DFT results

| Compound | Symmetry | Method | Remark | Result |
|---|---|---|---|---|
| InNiTlI6 | P-1, #2 | r2SCAN+U+rVV10 | - | unit cell volume (54 atoms) 2211 Å³ |
| hexagonal close-packed Zn | - | PBE+D3(BJ) | - | unit cell volume 28.49 Å³; number of atoms in the cell 2; volume per atom 14.24 Å³ |
| fergusonite NbLaO4 | C2/c, #15 | r2SCAN | - | unit cell volume 334.8 Å³; number of formula units Z 4 |
| TiCaGe2Se6 | R3, #146 | r2SCAN | - | unit cell volume (hexagonal axes) 793.2 Å³; number of formula units Z 3 |
| GaBaGe | P-6m2, #187 | HISS+SOC | - | unit cell volume (3 atoms) 82.57 Å³; volume per atom 27.52 Å³ |
| Au3CuAg12Te6S2 | R32, #155 | r2SCAN+rVV10 | - | unit cell volume (hexagonal axes) 1590 Å³; number of formula units Z 3 |
| CdLaCsTe3 | Cmcm, #63 | r2SCAN | - | unit cell volume 984.7 Å³; number of formula units Z 4 |
| InTiP2 | P4/mmm, #123 | r2SCAN | - | unit cell volume (4 atoms) 73.89 Å³; volume per atom 18.47 Å³ |
| Bi2ZnZr6 | P-62m, #189 | HSE06 | - | unit cell volume 202.8 Å³; number of atoms in the cell 9 |
| MnPdPt2O6 | Cccm | r2SCAN+U | - | unit cell volume 454.4 Å³; number of atoms in the cell 40 |
| BaAgAs | P63/mmc | r2SCAN | - | unit cell volume 166.8 Å³; number of formula units Z 2 |
| Al4CuCo | R-3m, #166 | PBE | - | unit cell volume (hexagonal axes) 282.2 Å³; number of atoms in the cell 18 |
| Li6NiZn2Ge3 | Imm2 | r2SCAN | - | unit cell volume 321.6 Å³; number of formula units Z 2 |
| NiPt2Hf | P4/mmm, #123 | GAM | - | unit cell volume 61.69 Å³; number of atoms in the cell 4 |
| orthorhombic GeSe | - | rev-vdW-DF2 | - | unit cell volume 187.8 Å³; number of atoms in the cell 8 |
| CrNaSSe | R3m, #160 | PBE | - | unit cell volume (hexagonal axes, Z = 3) 235.1 Å³ |
| SnZn6Sc6Si2 | C2/m, #12 | r2SCAN | - | unit cell volume 534.0 Å³; number of atoms in the cell 30; volume per atom 17.80 Å³ |
| ordered In0.5Ga0.5F3 | R-3, #148 | LDA | - | unit cell volume (hexagonal axes, 24 atoms) 284.7 Å³ |
| SrAuZn2Ge | Fmm2 | PBEsol | - | unit cell volume (Z = 4) 400.3 Å³; volume per atom 20.01 Å³ |
| MoMgB4 | Immm, #71 | r2SCAN | - | unit cell volume (12 atoms) 105.8 Å³ |
| Pt3SiGe | Cmcm, #63 | HSE06 | - | unit cell volume (20 atoms) 309.9 Å³; volume per atom 15.50 Å³ |
| Ti6Ba2O11N2 | Cm, #8 | r2SCAN | - | unit cell volume (Z = 2) 539.7 Å³; volume per atom 12.85 Å³ |
| Pt2TiS2Se4 | P3m1, #156 | GFN1-xTB (tight binding) | doubtful: it relaxed to a cell whose proportions differ from the given one's by over 8% | unit cell volume (Z = 1) 161.4 Å³ |
| InGeP | P6_3mc, #186 | r2SCAN | - | unit cell volume (6 atoms) 133.4 Å³ |
| CoGeSi | F-43m, #216 | r2SCAN | - | unit cell volume 161.6 Å³; number of atoms in the cell 12 |
| RbO3Cl | R3m, #160 | r2SCAN | - | unit cell volume (hexagonal axes) 256.8 Å³; number of formula units Z 3 |
| TaZrC | P2/m, #10 | HSEsol | - | unit cell volume 90.76 Å³; number of formula units Z 2 |
| 12R-FeBaO3 | - | r2SCAN+U | - | unit cell volume (hexagonal axes, Z = 12) 784.8 Å³ |
| TaCdI4 | C2/m | HSE06+D3(BJ) | doubtful: the cells may be in different spin or electronic states, so their differences needn't come from the stated change | unit cell volume 373.9 Å³; number of atoms in the cell 12 |
| La2C2P4ClF | Pm, #6 | PET-MAD-S 1.6 (machine-learned potential) | doubtful: it relaxed to a cell whose proportions differ from the given one's by over 8% | unit cell volume 222.4 Å³; number of atoms in the cell 10 |
| ReTa | Cmmm, #65 | PBEsol | - | unit cell volume 63.60 Å³; number of atoms in the cell 4; volume per atom 15.90 Å³ |
| ordered Cd0.5Zn0.5Te | R3m, #160 | bond-order (force field) | - | unit cell volume (hexagonal axes, 12 atoms) 368.1 Å³; volume per atom 30.67 Å³ |